crystal & symmetry & theory & volume of the unit cell (hexagonal axes, 18 atoms) [Å³] \\
\hline
Mn3GeTe2 & R-3m & DFT (r2SCAN) & 389.2 \\